With DFT-HSE06, we obtain for a random alloy of AlSb0.891As0.109 (F-43m) an E_c(L) − E_VBM of 1.98 eV and an E_c(k ≈ (0.39, 0.39, 0.39)) − E_VBM of 2.06 eV.
With DFT-HSE06, we obtain for a random solid solution of ZnGeAsP (I4̄2d) an E_c(k ≈ (0.14, 0, 1)) − E_VBM of 1.69 eV.
With DFT-HSE06, we obtain for a random solid solution of LaₓY₁₋ₓScO₃ (x = 0.25) (Pnma) an E_c(k ≈ (0.05, 0.04, 0.25)) − E_VBM of 6.22 eV and an energy gap to the conduction band edge at the zone-boundary point k = (0.5, 0, 0.5) of 6.41 eV.
With DFT-HSE06, we obtain for a random alloy of Hf0.1Ti0.9S3 (P21/m) an E_c(k ≈ (0.2, 0, −0.05)) − E_VBM of 1.39 eV, an energy gap to the conduction band edge at the zone-boundary point k = (0.5, 0, −0.5) of 1.47 eV and an energy gap to the conduction band edge at the zone-boundary point k = (0.5, 0, 0) of 1.57 eV.